First-principles data

According to r²SCAN, Ac2PuO6 in Pnnm has a size of the spin moment per plutonium atom with spin-orbit interaction included of 1.79 μB and a total spin moment (SOC included) of 1.87 μB per formula unit.
According to HSE06, a complex of a lithium interstitial and a carbon-on-arsenic substitution in gallium arsenide has a binding energy (positive if bound) for (C_As–Li_i) (q = 0) from C_As (q = -1) + Li_i (q = +1) of 0.25 eV.
At the r2SCAN+rVV10 level, C26H10F2N4S2 in #2 shows a hydrostatic pressure coefficient of the energy gap of -2.3 meV/GPa, a calculated change in band gap per unit volumetric strain of 0.03 eV, a calculated change in the smallest direct energy gap per unit volumetric strain of -0.09 eV and a bulk modulus of 13.8 GPa.
At the LDA level, ordered In0.25Al0.75As0.25Sb0.75 in #156 shows an enthalpy of formation of -0.2 eV atom⁻¹.